Calculated properties

When C6H6CuN8O4 (P2_1/c) is calculated with r²SCAN+rVV10, the mean Bader charge on copper atoms is 1.20 e, the mean Bader charge on carbon atoms is 1.06 e, the mean Bader charge on oxygen atoms is -1.24 e, the mean Bader charge on nitrogen atoms is -0.45 e and the mean Bader charge on hydrogen atoms is 0.17 e.
We ran mBJ on AgRaSF (P4/nmm) (ε = +3% along [001], all other strain components zero) and found that its CBM effective mass is 0.43 m0.
When a (001) slab of ZnRh4Si2 (C2/m) is calculated with r2SCAN meta-GGA, the work function Φ is 4.45 eV.
When a Va_W^{×} center in WTi (Fd-3m) (W-rich conditions) is calculated with r2SCAN meta-GGA (remark: ends as Ti on W's site beside a vacancy of Ti), the E_form is 2.37 eV.
We ran r²SCAN+rVV10 on PtNiSe4 (P2/m) and found that its C46 is 13.8 GPa.
When RuCoScSi2 (I-4m2) is calculated with r2SCAN meta-GGA, the unscreened Drude plasma energy is 4.78 eV, the smallest principal value of unscreened ħω_p is 4.15 eV, the energy of the lowest-lying plasmon is 18.46 eV, the plasmonic figure of merit −ε′/ε″ at 633 nm is 0.14, the solar energy absorption of an opaque layer is 46 % and the luminous transmittance T_lum for a 10 nm thin film is 32 %.
We ran r2SCAN meta-GGA on Sn3MgCu2S8 (R-3m) and found that its theoretical E_gap is 0.76 eV. Experimentally, Sn3MgCu2S8 (cubic, Fd-3m) has a band gap of 1.65 eV (powder).
We ran r2SCAN meta-GGA on ZnO (R3m) and found that its isochoric specific heat capacity (298 K) is 0.490 J/g·K.
We ran r2SCAN meta-GGA on Ga3ZnAu4Y2 (P-4m2) and found that its ε″ (interband, 0.5 eV) is 76, its ε″ (interband, 0.75 eV) is 45, its ε″ (interband, 1 eV) is 29, its ε″ (interband, 1.25 eV) is 16, its ε″ (interband, 1.5 eV) is 19 and its ε″ (interband, 2 eV) is 9.5.
We ran evGW0@r²SCAN on MnKCsF2Cl4 (I-4m2) and found that its theoretical E_gap is 4.58 eV.
When ZnMg3La (P2_1/m) is calculated with r2SCAN meta-GGA, the La 5d PDOS per atom integrated over occupied states is 3.0, the EF-referenced center of mass of the occupied La 5d partial DOS is -1.55 eV, the La 4f PDOS per atom integrated over occupied states is 0.1, the EF-referenced center of mass of the occupied La 4f partial DOS is -0.97 eV, the Zn 3d PDOS per atom integrated over occupied states is 10 and the EF-referenced center of mass of the occupied Zn 3d partial DOS is -7.44 eV.
We ran r2SCAN meta-GGA on La2Cu4GaSn3 (P-4m2) and found that its resistivity × MFP, worst axis is 23.3 ×10⁻¹⁶ Ω m².
When Hf2VS3Se3 (R3) is calculated with r²SCAN+rVV10, the net magnetic moment μ is 0.12 μB/atom.
We ran r²SCAN+rVV10 on melt-quenched amorphous (HfO2)0.6(ZrO2)0.289(Al2O3)0.083(La2O3)0.028 (remark: a learned potential made the glass) and found that its density d is 7.46 g/cm3.
We ran r²SCAN + spin-orbit coupling on MgBa3Ge2 (Ibam) (remark: The undoped crystal's own electrons and holes change the coefficient by 10 μV/K or more up to 10¹⁹ per cm³ at 600 K and up to 10²⁰ at 900 K, and the second set's often at heavier doping and lower temperature too. Those values, of which some even have their sign reversed, hang on the gap, and on giving electrons and holes the same relaxation time. r2SCAN usually makes a gap too narrow. HSE06 gives these bands a gap of 0.46 eV) and found that its intrinsic Seebeck coefficient along the c axis at 300 K is -160 μV/K, its intrinsic Seebeck coefficient along the c axis at 600 K is -80 μV/K and its intrinsic Seebeck coefficient along the c axis at 900 K is -53 μV/K.
When NiTiGe half-Heusler (uniaxial [111] strain of +0.8%) is calculated with HSEsol, the CBM effective mass is 0.63 m0.
When Sc4Ru5Sn (P4/mmm) is calculated with r2SCAN meta-GGA, the absorption cross section per unit volume of a small sphere in water from 400 to 700 nm is 13 μm²/μm³ and the absorption cross section per unit volume of a small sphere in water from 700 to 1350 nm is 10 μm²/μm³.
We ran r²SCAN+rVV10 on Hg3PaS2Cl6 (C2/m) and found that its magnitude of the Pa spin magnetic moment with spin-orbit coupling is 0.73 μB and its spin contribution to the total magnetic moment with SOC is 0.83 μB per formula unit.
When NpMgLi2S4 (P2/m) is calculated with r2SCAN meta-GGA, the max. atomic-sphere spin moment ms is 2.91 μB.
We ran DD-RSH-CAM on a Va_N center in chalcopyrite Ga0.5Al0.5N and found that its (0/-) defect level above the top of the valence band is 4.46 eV and its (0/-) defect level below the bottom of the conduction band is 0.41 eV.
We ran r2SCAN meta-GGA on Mn3Cr3P2 (C2) and found that its net magnetic moment μ is 0.00 μB/atom.
When Ti2LaSr2O7 (Cm) is calculated with r²SCAN+U, the net magnetic moment μ is 0.08 μB/atom.
When β-Ga2O3/β-Al1.25In0.5Ga0.25O3 on β-Al0.5Ga1.5O3(010) is calculated with a dielectric-dependent hybrid + spin-orbit coupling, the ΔEc (second layer relative to the first layer) is 0.343 eV, the theoretical band gap Eg of the first layer is 5.159 eV and the theoretical band gap Eg of the second layer is 5.639 eV.
We ran WC on In3Zn3Pt2PdZr3 (Imm2) and found that its N(E) within ~0.4 eV of EF is 0.376 states/eV per atom.